compound; space group; functional; E_onset (direct absorption, α = 1/μm) [eV]; computed E_onset − Eg [eV]; E_onset (direct absorption, α = 10/μm) [eV]; direct optical absorption coefficient α at λ = 589 nm [per μm]; ideal solar cell efficiency for a 0.5 μm thick absorber with direct absorption only [%]
F6 Hg2 Sn1; P-1, No. 2; r2SCAN+rVV10 shifted to the HSE06 gap; 3.84; 0.45; 3.96; 0.00; 0.2
La1 Mg1 O6 Ru1 Sr1; Pc, No. 7; r2SCAN shifted to the HSE06 gap; 2.75; 0.01; 2.97; 0.00; 7.7
RbAuSiH6; P1; r2SCAN shifted to the HSE06 gap; 4.95; 0.07; 5.09; 0.00; 0.0